DFT results

When BaAu3Zn2 [Cmcm] is calculated with DFT (r2SCAN), the energy above the ground-state hull is 0.0 meV atom⁻¹, the cohesive energy (E_coh) is 3.12 eV atom⁻¹, the electronic DOS g(E_F) is 0.36 per eV per atom, the bare linear specific-heat coefficient γ_b is 5.04 mJ/(mol K²), the ρ_calc is 10.97 g/cc and the E_form (SOC) is -0.581 eV atom⁻¹. When MnCr4V5 [P4/mmm] is calculated with DFT (r2SCAN), the energy above the ground-state hull is 21 meV atom⁻¹, the cohesive energy (E_coh) is 4.08 eV atom⁻¹, the electronic DOS g(E_F) is 0.81 per eV per atom, the bare linear specific-heat coefficient γ_b is 19.0 mJ/(mol K²) and the ρ_calc is 6.75 g/cc. We ran DFT (r2SCAN) on Zn2AuMg5 [I4/mcm] and found that its energy above the ground-state hull is 56 meV atom⁻¹, its cohesive energy (E_coh) is 2.09 eV atom⁻¹, its electronic DOS g(E_F) is 0.24 per eV per atom, its bare linear specific-heat coefficient γ_b is 4.48 mJ/(mol K²), its ρ_calc is 4.90 g/cc and its E_form (SOC) is -0.229 eV atom⁻¹. When Ca2LaGa4 [Immm] is calculated with DFT (r2SCAN), the energy above the ground-state hull is 0.0 meV atom⁻¹, the cohesive energy (E_coh) is 3.44 eV atom⁻¹, the electronic DOS g(E_F) is 0.50 per eV per atom, the bare linear specific-heat coefficient γ_b is 8.26 mJ/(mol K²) and the ρ_calc is 4.66 g/cc. We ran DFT (r2SCAN) on SnNbHf2 [P4/mmm] and found that its energy above the ground-state hull is 6 meV atom⁻¹, its cohesive energy (E_coh) is 5.89 eV atom⁻¹, its electronic DOS g(E_F) is 0.60 per eV per atom, its bare linear specific-heat coefficient γ_b is 5.68 mJ/(mol K²), its ρ_calc is 11.38 g/cc and its E_form (SOC) is -0.286 eV atom⁻¹. When Ca3Mg7Sn4 [C2/m] is calculated with DFT (r2SCAN), the energy above the ground-state hull is 52 meV atom⁻¹, the cohesive energy (E_coh) is 2.66 eV atom⁻¹, the electronic DOS g(E_F) is 0.31 per eV per atom, the bare linear specific-heat coefficient γ_b is 10.2 mJ/(mol K²), the ρ_calc is 3.52 g/cc and the E_form (SOC) is -0.423 eV atom⁻¹. We ran DFT (r2SCAN) on Au3Co2Ti3 [P-62m] and found that its energy above the ground-state hull is 36 meV atom⁻¹, its cohesive energy (E_coh) is 4.61 eV atom⁻¹, its electronic DOS g(E_F) is 0.56 per eV per atom, its bare linear specific-heat coefficient γ_b is 10.56 mJ/(mol K²), its ρ_calc is 11.75 g/cc and its E_form (SOC) is -0.420 eV atom⁻¹. We ran r²SCAN+rVV10 on Bi2PdRhSr [P2_1/m] and found that its energy above the ground-state hull is 27 meV atom⁻¹, its cohesive energy (E_coh) is 4.02 eV atom⁻¹, its electronic DOS g(E_F) is 0.49 per eV per atom, its bare linear specific-heat coefficient γ_b is 5.80 mJ/(mol K²), its ρ_calc is 9.66 g/cc and its E_form (SOC) is -0.510 eV atom⁻¹. When Sn2NiZr6H10 [P-62c] is calculated with DFT (r2SCAN), the energy above the ground-state hull is 102 meV atom⁻¹, the cohesive energy (E_coh) is 4.13 eV atom⁻¹, the electronic DOS g(E_F) is 0.41 per eV per atom, the bare linear specific-heat coefficient γ_b is 18.2 mJ/(mol K²), the ρ_calc is 6.75 g/cc and the E_form (SOC) is -0.517 eV atom⁻¹. We ran DFT (r2SCAN) on ScCoAs [Pnma] and found that its energy above the ground-state hull is 133 meV atom⁻¹, its cohesive energy (E_coh) is 4.80 eV atom⁻¹, its electronic DOS g(E_F) is 0.19 per eV per atom, its bare linear specific-heat coefficient γ_b is 1.35 mJ/(mol K²) and its ρ_calc is 6.57 g/cc. When AuCoSb6 [C2/m] is calculated with r²SCAN+rVV10, the energy above the ground-state hull is 77 meV atom⁻¹, the cohesive energy (E_coh) is 3.22 eV atom⁻¹, the electronic DOS g(E_F) is 0.53 per eV per atom, the bare linear specific-heat coefficient γ_b is 10.00 mJ/(mol K²), the ρ_calc is 7.94 g/cc and the E_form (SOC) is -0.023 eV atom⁻¹. When Ag2PO4 [P2_1/m] is calculated with DFT (r2SCAN), the energy above the ground-state hull is 106 meV atom⁻¹, the cohesive energy (E_coh) is 4.16 eV atom⁻¹, the electronic DOS g(E_F) is 0.25 per eV per atom, the bare linear specific-heat coefficient γ_b is 4.20 mJ/(mol K²) and the ρ_calc is 4.89 g/cc. We ran DFT (r2SCAN) on Cu2AgZn6 [C2/m] and found that its energy above the ground-state hull is 59 meV atom⁻¹, its cohesive energy (E_coh) is 2.20 eV atom⁻¹, its electronic DOS g(E_F) is 0.18 per eV per atom, its bare linear specific-heat coefficient γ_b is 3.87 mJ/(mol K²) and its ρ_calc is 8.48 g/cc. When CrZr6As2 [P-62m] is calculated with DFT (r2SCAN), the energy above the ground-state hull is 98 meV atom⁻¹, the cohesive energy (E_coh) is 5.46 eV atom⁻¹, the electronic DOS g(E_F) is 0.81 per eV per atom, the bare linear specific-heat coefficient γ_b is 17.28 mJ/(mol K²) and the ρ_calc is 6.91 g/cc. When AlZn6 [P4/nbm] is calculated with DFT (r2SCAN), the energy above the ground-state hull is 122 meV atom⁻¹, the cohesive energy (E_coh) is 1.65 eV atom⁻¹, the electronic DOS g(E_F) is 0.23 per eV per atom, the bare linear specific-heat coefficient γ_b is 3.85 mJ/(mol K²) and the ρ_calc is 6.40 g/cc. We ran DFT (r2SCAN) on WV6Si [Pm-3] and found that its energy above the ground-state hull is 55 meV atom⁻¹, its cohesive energy (E_coh) is 5.31 eV atom⁻¹, its electronic DOS g(E_F) is 0.64 per eV per atom, its bare linear specific-heat coefficient γ_b is 12.08 mJ/(mol K²), its ρ_calc is 7.98 g/cc and its E_form (SOC) is -0.230 eV atom⁻¹. When Mn3Zr2Si4 [P2_1/c] is calculated with DFT (r2SCAN), the energy above the ground-state hull is 17 meV atom⁻¹, the cohesive energy (E_coh) is 5.04 eV atom⁻¹, the electronic DOS g(E_F) is 0.50 per eV per atom, the bare linear specific-heat coefficient γ_b is 10.71 mJ/(mol K²) and the ρ_calc is 5.73 g/cc. When Y3Rh4In7 [C2/m] is calculated with DFT (r2SCAN), the energy above the ground-state hull is 69 meV atom⁻¹, the cohesive energy (E_coh) is 4.27 eV atom⁻¹, the electronic DOS g(E_F) is 0.49 per eV per atom, the bare linear specific-heat coefficient γ_b is 16.2 mJ/(mol K²) and the ρ_calc is 8.23 g/cc. When Sr2InPbP [P21/m] is calculated with r²SCAN+rVV10, the energy above the ground-state hull is 52 meV atom⁻¹, the cohesive energy (E_coh) is 3.47 eV atom⁻¹, the electronic DOS g(E_F) is 0.03 per eV per atom, the bare linear specific-heat coefficient γ_b is 0.40 mJ/(mol K²), the ρ_calc is 5.39 g/cc and the E_form (SOC) is -0.840 eV atom⁻¹. We ran DFT (r2SCAN) on BaRhIn [C2/m] and found that its energy above the ground-state hull is 0.0 meV atom⁻¹, its cohesive energy (E_coh) is 3.80 eV atom⁻¹, its electronic DOS g(E_F) is 0.60 per eV per atom, its bare linear specific-heat coefficient γ_b is 4.23 mJ/(mol K²) and its ρ_calc is 6.90 g/cc. We ran DFT (r2SCAN) on ZnCo2Nb [P4/mmm] and found that its energy above the ground-state hull is 113 meV atom⁻¹, its cohesive energy (E_coh) is 4.41 eV atom⁻¹, its electronic DOS g(E_F) is 0.49 per eV per atom, its bare linear specific-heat coefficient γ_b is 4.64 mJ/(mol K²) and its ρ_calc is 8.70 g/cc. We ran DFT (r2SCAN) on ordered Hf0.5Ti1.5Zn [P4mm] and found that its energy above the ground-state hull is 12 meV atom⁻¹, its cohesive energy (E_coh) is 4.07 eV atom⁻¹, its electronic DOS g(E_F) is 0.89 per eV per atom, its bare linear specific-heat coefficient γ_b is 6.33 mJ/(mol K²), its ρ_calc is 7.40 g/cc and its E_form (SOC) is -0.175 eV atom⁻¹. When Ga8ZnY2 [P4/mmm] is calculated with DFT (r2SCAN), the energy above the ground-state hull is 88 meV atom⁻¹, the cohesive energy (E_coh) is 3.30 eV atom⁻¹, the electronic DOS g(E_F) is 0.33 per eV per atom, the bare linear specific-heat coefficient γ_b is 8.6 mJ/(mol K²) and the ρ_calc is 6.37 g/cc. We ran DFT (r2SCAN) on Ga5Pd4Y2 [Fmmm] and found that its energy above the ground-state hull is 34 meV atom⁻¹, its cohesive energy (E_coh) is 4.32 eV atom⁻¹, its electronic DOS g(E_F) is 0.27 per eV per atom, its bare linear specific-heat coefficient γ_b is 7.0 mJ/(mol K²) and its ρ_calc is 7.95 g/cc.